DFT results

ΔSCF with r2SCAN gives the C_B(-1,0) C_B(1,1) C_N(-1,-1) C_N(0,0) defect in hBN under (−1, −1)% strain a triplet level above the ground state of 2.90 eV.